{"formula": "Rb2SnIrO6", "sg": "Fm-3m", "xc": "HSE06 hybrid DFT", "largest atomic moment [μB]": 1.17, "magnetisation [T]": 0.00, "lead of parallel spins over the best other order [meV per magnetic atom]": -40}